First-principles data

[r2SCAN] LuPdIn (P-62m): colour CIELAB (L*) = 77, colour CIELAB (a*) = -1, colour CIELAB (b*) = 2, colour CIELAB (C*) = 2
[r2SCAN+U] Ta3VP6O24 (P1): bulk modulus = 72 GPa